Simulation summary

At the HSE level, a-GaGeSiSe (atomic ratio Ga:Ge:Si:Se = 14:7:19:60) (remark: a learned potential made the glass) shows a calculated electronic band gap ignoring tail states of 2.564 eV.